DFT results

Within r²SCAN+U, SrMo₂(PO₄)₃ (space group P1̄) is found to have a calculated least direct gap slope with log volume of -1.92 eV, a log moment slope with log volume of 0.00 and a hydrostatic bulk modulus of 51.3 GPa.
Within r²SCAN+rVV10, In₃SbS₆ (space group P2₁/m) is found to have a calculated least direct gap slope with log volume of 0.03 eV and a hydrostatic bulk modulus of 31.0 GPa.